When Hf2TaC2 (C2/c) is calculated with r²SCAN, the average imaginary part of the interband relative permittivity (800–2500 nm) is 25.

We ran r²SCAN+rVV10 on hexabromodisilane (C2/m) and found that its average atomic basin volume of silicon from Bader analysis is 9.3 Å³ and its average atomic basin volume of bromine from Bader analysis is 40.4 Å³.

We ran r²SCAN on BaAg2CuV2O8 (P-1) and found that its ratio of bulk to shear moduli (K/G) is 3.37, its longitudinal wave velocity is 4.34 km/s, its shear sound velocity is 2.00 km/s, its mean sound velocity vm is 2.26 km/s, its θD is 281 K and its minimum lattice thermal conductivity κ_min is 0.81 W/m·K.

When CaSn₂N₂ (R-3m) is calculated with r²SCAN+rVV10, the r.m.s. amplitude of thermal vibration of Ca along the c-axis at T = 298 K is 0.091 Å, the root-mean-square displacement of calcium perpendicular to the c axis at 298 K is 0.074 Å, the r.m.s. amplitude of thermal vibration of Sn along the c-axis at T = 298 K is 0.088 Å, the root-mean-square displacement of tin perpendicular to the c axis at 298 K is 0.081 Å, the r.m.s. amplitude of thermal vibration of N along the c-axis at T = 298 K is 0.098 Å and the root-mean-square displacement of nitrogen perpendicular to the c axis at 298 K is 0.078 Å.

When C₁₂H₂₂CdCl₂N₄S₂ (P-1) is calculated with r²SCAN+rVV10, the electron band mass is 3.50 m₀.

When Sc2(SeO3)3 (P63/m) is calculated with r²SCAN, the calculated smallest direct band-gap energy Eg,dir is 4.62 eV.

When RbPbIF₂ (Cmcm) is calculated with r²SCAN with spin–orbit coupling, the hole-band spin splitting is 0.00 meV, the valence-band linear Rashba/Dresselhaus spin-splitting coefficient is 0.00 eV Å, the CB spin splitting is 0.00 meV and the coefficient α of the linear-in-k spin splitting in the conduction band is 0.00 eV Å.

When Ti2SiGe (Pmc21) is calculated with PBEsol, the atomic volume is 15.1 Å³/atom.

We ran HSE06 on the V(S) defect in Ta₂PdS₆ (C2/m) (4i position, fractional coordinates 0.34, 0, 0.46) (remark: further charges may be stable) and found that its (2+/+) defect level above the top of the valence band is 0.23 eV, its (2+/+) defect level below the bottom of the conduction band is 0.07 eV, its (+/0) defect level above the top of the valence band is 0.29 eV and its (+/0) defect level below the bottom of the conduction band is 0.02 eV.

When K₂ThBr₆ (P2₁/c) is calculated with r²SCAN+rVV10, the dNN(Th–Br) is 2.83 Å and the dNN(K–Br) is 3.28 Å.

We ran PBEsol on Zr₄CuAg (P4/mmm) and found that its bulk elastic modulus is 115 GPa.

We ran r²SCAN with HSE06 band edges on the Al(Mg) defect in Mg₂Zn₃SeS₄ (I-4m2) (at the allowed chemical potentials that minimize its formation energy) and found that its formation energy ΔEf with the Fermi level at the center of the bandgap is -0.43 eV.

When PdAu₂Ga₈ (C2/m) is calculated with r²SCAN, the imaginary part of the dielectric constant due to interband transitions at 0.5 eV is 121, the imaginary part of the dielectric constant due to interband transitions at 0.75 eV is 79, the imaginary part of the dielectric constant due to interband transitions at 1 eV is 63, the imaginary part of the dielectric constant due to interband transitions at 1.25 eV is 45, the imaginary part of the dielectric constant due to interband transitions at 1.5 eV is 38 and the imaginary part of the dielectric constant due to interband transitions at 2 eV is 23.

We ran r²SCAN on Fr3AlGe2O7 (C2/c) and found that its number of 3p electrons per aluminum atom in filled states is 0.7, its mean energy of the filled aluminum 3p states measured from the valence band edge is -3.61 eV, its number of 4s electrons per germanium atom in filled states is 0.6, its mean energy of the filled germanium 4s states measured from the valence band edge is -6.94 eV, its number of 4p electrons per germanium atom in filled states is 1.0 and its mean energy of the filled germanium 4p states measured from the valence band edge is -3.80 eV.

When Ta₂GaGe (R3m) is calculated with PET-OMAD-S (machine-learned potential), the atomic volume is 16.5 Å³/atom.

We ran TPSSh on Rb₂MgHgF₆ (Fm-3m) and found that its calculated energy band gap is 4.33 eV.

We ran r²SCAN on PaFeSi (Cmcm) and found that its DOS at the Fermi level is 0.66 per eV per atom.

We ran r²SCAN on Y₇PdS₅ (Cmcm) and found that its dNN(Y–S) is 2.71 Å and its dNN(Y–Pd) is 2.87 Å.

When CLYB (R-3m) is calculated with r²SCAN with spin–orbit coupling, the hole-band spin splitting is 0.00 meV, the valence-band linear Rashba/Dresselhaus spin-splitting coefficient is 0.00 eV Å, the CB spin splitting is 0.00 meV and the coefficient α of the linear-in-k spin splitting in the conduction band is 0.00 eV Å.

When cubic BaNbO₃ is calculated with HSE06, the calculated energy band gap is 0.00 eV.

We ran r²SCAN on HgBeS₂ (Pmn2₁) and found that its electronic part of the relative permittivity (εel) is 6.67, its lattice contribution to the permittivity ε_latt is 6.56, its refraction index is 2.58, its birefringence is 0.225, its sub-bandgap reflectance is 0.195 and its clamped-ion polarisability is 12.0 Å³ per formula unit.

We ran PBEsol on MgSi₇C₇ (P3m1) and found that its G-modulus is 151 GPa and its Young's modulus E is 357 GPa.

When AcPSe (I4mm) is calculated with r²SCAN with spin–orbit coupling, the r2SCAN Eg w/ SOC is 0.18 eV.

When ZnSe (P63mc) is calculated with r²SCAN shifted to the HSE06 gap, the calculated energy difference ΔE (absorption onset minus band gap) is 0.03 eV, the direct absorption edge (α = 10 μm⁻¹) is 3.75 eV, the α_dir(589 nm) is 0.00 per μm and the η_max of an ideal 0.5 μm thick solar cell (direct transitions only) is 12.9 %.